{"formula": "BaCaAg2Bi2", "sg": "P-3m1", "xc": "r2SCAN+rVV10", "unit cell volume [Å³]": 175.3, "number of formula units Z": 1, "volume per atom [Å³]": 29.21}
{"formula": "TiVB4", "sg": "I-4m2", "xc": "DFT (r2SCAN)", "unit cell volume (Z = 2) [Å³]": 96.96, "volume per atom [Å³]": 8.080}
{"formula": "BaAlIn2Ge", "sg": "Imm2", "xc": "DFT-PBEsol", "unit cell volume (10 atoms) [Å³]": 260.3, "volume per atom [Å³]": 26.03}
{"formula": "CsCdGaP2", "sg": "C2/m", "xc": "DFT-PBEsol", "unit cell volume (Z = 4) [Å³]": 551.6}
{"formula": "SrZrSb2O8", "sg": "Cmmm", "xc": "r2SCAN+rVV10", "unit cell volume (24 atoms) [Å³]": 317.4}
{"formula": "CoCrFeO4", "sg": "Imma", "xc": "SevenNet-0 (machine-learned potential)", "remark": "not the ground state", "unit cell volume (28 atoms) [Å³]": 309.1}
{"formula": "NbSeOF7", "sg": "P1", "xc": "r2SCAN+D4", "unit cell volume [Å³]": 151.0, "number of atoms in the cell": 10}
{"formula": "simple cubic Sb", "xc": "WC", "unit cell volume [Å³]": 29.10, "number of atoms in the cell": 1}
{"formula": "NaIn(TeO3)2", "sg": "Pbca", "xc": "PBE0", "unit cell volume (80 atoms) [Å³]": 1215}
{"formula": "Sb5O7I", "sg": "Pnn2", "xc": "hybrid DFT (HSE06)", "unit cell volume [Å³]": 1079, "number of atoms in the cell": 52}
{"formula": "Ca2In3As3", "sg": "P4mm", "xc": "SevenNet-0 (machine-learned potential)", "unit cell volume (Z = 1) [Å³]": 196.4, "volume per atom [Å³]": 24.55}
{"formula": "NaBa2O", "sg": "Cmme", "xc": "DFT (r2SCAN)", "unit cell volume (16 atoms) [Å³]": 726.7}
{"formula": "TaNbC2", "sg": "P4/mmm", "xc": "optB88-vdW", "unit cell volume [Å³]": 45.21, "number of formula units Z": 1, "volume per atom [Å³]": 11.30}
{"formula": "TiNb2", "sg": "Cmcm", "xc": "r2SCAN+SOC", "unit cell volume [Å³]": 211.8, "number of atoms in the cell": 12}
{"formula": "HoIr", "sg": "Pm-3m", "xc": "DFT (r2SCAN)", "unit cell volume [Å³]": 38.84, "number of formula units Z": 1}
{"formula": "K4H2SeSI2", "sg": "Pm", "xc": "TM", "unit cell volume [Å³]": 310.0, "number of formula units Z": 1, "volume per atom [Å³]": 31.00}